Q: What does r2SCAN+rVV10 give for Na6Fe(SO4)4 (P21/c)?
A: The cell volume (54 atoms) is 651.8 Å³.

Task: estimate the DFT (r2SCAN) result for Cu2Ga (P-62m).
Answer: cell volume 113.0 Å³ and number of formula units Z 3

Task: estimate the DFT (PBEsol) result for SnZrBa₂O₆ (P4/mmm).
Answer: cell volume (Z = 1) 142.9 Å³ and volume per atom 14.29 Å³

Task: estimate the DFT (r2SCAN) result for In₂MnMo₃C₂ (P3m1).
Answer: cell volume (Z = 1) 115.0 Å³ and volume per atom 14.37 Å³